First-principles data

Formula  Symmetry  Case  Method  Result
Ga5N2Sb3  Imm2, orthorhombic  -  r2SCAN meta-GGA  minimum optical phonon frequency ω_min at the Γ point (imaginary modes negative) -47.73 1/cm
In2Al2P3As  R3m  -1.5% biaxial strain in the (0001) plane  GFN1-xTB (tight binding)  minimum optical phonon frequency ω_min at the Γ point (imaginary modes negative) 19.81 1/cm
ZnHgS2  Pmn21, orthorhombic  (001) in-plane biaxial strain of -0.75%  r2SCAN meta-GGA  minimum optical phonon frequency ω_min at the Γ point (imaginary modes negative) 10.69 1/cm
L12 MnNi3  Pm-3m  -1.6% biaxial strain in the (001) plane  DFT (PBEsol)  minimum optical phonon frequency ω_min at the Γ point (imaginary modes negative) 219.7 1/cm
Y4MgAg  P4/mmm, tetragonal  -  DFT (PBEsol)  minimum optical phonon frequency ω_min at the Γ point (imaginary modes negative) 68.42 1/cm
BeCdHgTe3  P3m1  -  DFT (PBEsol)  minimum optical phonon frequency ω_min at the Γ point (imaginary modes negative) 23.06 1/cm; mean phonon thermal conductivity κ_ph at a temperature of 300 K 1.869 W/(m·K); lattice thermal conductivity κ_⊥ (normal to c) at room temperature 1.977 W/(m·K); lattice thermal conductivity κ_L along c at room temperature 1.653 W/(m·K)
CaZn2PCl3  Pm, monoclinic  -  DFT (PBEsol)  minimum optical phonon frequency ω_min at the Γ point (imaginary modes negative) 49.93 1/cm; relative permittivity ε_r (electronic contribution, averaged over directions) 4.529; static refractive index n(0) averaged over directions 2.128
C10H10Au2Cl2N2S2  P-1, triclinic  -  rVV10  minimum optical phonon frequency ω_min at the Γ point (imaginary modes negative) 23.88 1/cm